Simulation summary

HSE06 hybrid DFT run on Sr3InO in Pm-3m finished: unit cell volume = 142.3 Å³, number of atoms in the cell = 5, volume per atom = 28.47 Å³
DFT (PBEsol) run on VW2Pd12 in I4/m finished: unit cell volume (Z = 2) = 433.1 Å³
r2SCAN meta-GGA run on PdAl2 in Fm-3m finished: unit cell volume (12 atoms) = 205.5 Å³, volume per atom = 17.13 Å³
DFT (PBEsol) run on CdZn in Pm-3m finished: unit cell volume = 35.93 Å³, number of formula units Z = 1
r2SCAN meta-GGA run on Li2AgZrF8 in I-4 finished: unit cell volume (Z = 2) = 274.1 Å³
MACE-MPA-0 (machine-learned potential) run on B4P2AsSb in Pmm2 finished: unit cell volume = 110.3 Å³, number of atoms in the cell = 8
B3LYP+SOC run on InVO4 in I41/amd finished: unit cell volume = 299.7 Å³, number of formula units Z = 4
DFT (PBEsol) run on Dy2CF2 in P-3m1 finished: unit cell volume (5 atoms) = 72.77 Å³
vdW-DF3-opt2 run on Zn2TiO4 in Fd-3m finished: unit cell volume = 608.6 Å³, number of formula units Z = 8
revTPSS run on LaNiC2 in Amm2 finished: unit cell volume = 109.7 Å³, number of atoms in the cell = 8, volume per atom = 13.71 Å³
MS1 run on NbNi2 in I4/mmm finished: unit cell volume (Z = 2) = 77.17 Å³
DFT (PBEsol) run on TaWCO in P3m1 finished: unit cell volume (4 atoms) = 49.82 Å³
HSE06+D3(BJ) run on Sb2N4Se3S in Cm finished: unit cell volume = 478.8 Å³, number of formula units Z = 2
r2SCAN meta-GGA run on Cd2Zn3S3Se2 in R3m finished: unit cell volume (hexagonal axes) = 693.6 Å³, number of formula units Z = 3
r2SCAN+rVV10 run on SrAuSn2Si in I4mm finished: unit cell volume = 242.0 Å³, number of atoms in the cell = 10, volume per atom = 24.20 Å³
DFT (PBEsol) run on FePtNi14 in Amm2 finished: unit cell volume (32 atoms) = 345.7 Å³
r2SCAN meta-GGA run on Fe2Co3Si in P-3m1 finished: unit cell volume = 66.84 Å³, number of atoms in the cell = 6
r2SCAN meta-GGA run on Ba3ZrNb2O9 in P4/mmm finished: unit cell volume (Z = 1) = 212.1 Å³
PBE+D3(BJ) run on 1T-HfS2 in P-3m1 finished: unit cell volume = 64.58 Å³, number of atoms in the cell = 3
DFT-LDA run on GeSi11 in P3m1 finished: unit cell volume = 236.8 Å³, number of formula units Z = 1
DFT (PBEsol) run on LaAu2ZnGa in F222 finished: unit cell volume (20 atoms) = 409.9 Å³
r2SCAN meta-GGA run on Sc10PdAg3 in P63/mmc finished: unit cell volume = 611.0 Å³, number of formula units Z = 2, volume per atom = 21.82 Å³
r2SCAN+rVV10 run on Ag2CuSbSe4 in I-42m finished: unit cell volume (16 atoms) = 405.1 Å³
HSE06 hybrid DFT run on TlCu2InCl6 in R-3 finished: unit cell volume (hexagonal axes) = 858.3 Å³, number of formula units Z = 3
DFT (PBEsol) run on C14 HfAl2 finished: unit cell volume (Z = 4) = 203.8 Å³
r2SCAN meta-GGA run on LiAlGe in P4/nmm finished: unit cell volume = 109.4 Å³, number of atoms in the cell = 6
PBE+D4 run on ZnSiN2 in R3m finished: unit cell volume (hexagonal axes) = 126.7 Å³, number of atoms in the cell = 12
DFT (PBE) run on Ba2YInSe5 in Cmc21 finished: unit cell volume = 1107 Å³, number of atoms in the cell = 36
r2SCAN+D3(BJ) run on C12H14Ru in P212121 finished: unit cell volume (Z = 4) = 906.3 Å³
r2SCAN+U run on spinel CdFe2O4 in Fd-3m finished: unit cell volume (56 atoms) = 665.8 Å³
SevenNet-l3i5 (machine-learned potential) run on BaAuSn3 in I4mm finished: unit cell volume = 294.6 Å³, number of atoms in the cell = 10
DFT (PBEsol) run on AgZnSH in R-3m finished: unit cell volume (hexagonal axes, Z = 6) = 353.9 Å³